vanadium disilicide (No. 70) | r2SCAN with the RPA's correction | mean energy of a vacancy set including the random-phase approximation correction: 1.48 eV